r²SCAN+rVV10 gives Sn-119 Moessbauer spectrometry of Sn3Ag2Te4 (space group C2/m) an average Mössbauer isomer shift (IS) referenced to CaSnO3 or SnO2 of 3.51 mm/s.